Simulation summary

At the DFT (r2SCAN) level, the SiGe(110)–Sc5Si3 interface shows an interface energy of 0.542 J/m².
According to DFT (r2SCAN), the β-Ga2O3(001)–Sc3CoC4 interface has an interface energy of -3.95 J/m².
According to DFT (r2SCAN), the GaN(000-1)–TaPd2 interface has an interface energy of 1.64 J/m².
According to DFT (r2SCAN), the GaAs(100)–Zr3Ir interface has an interface energy of -0.25 J/m².
According to DFT (r2SCAN), the 4H-SiC(000-1)–NiSb2 interface has an interface energy of 1.70 J/m².
According to DFT (r2SCAN), the 6H-SiC(0001)–CrP2 interface has an interface energy of 1.86 J/m².
According to DFT (r2SCAN), the CdSe(10-10)–Tb interface has an interface energy of -3.11 J/m².
According to DFT (r2SCAN), the Si(100)–WSi2 interface, with interfacial H has an interface energy of 1.67 J/m².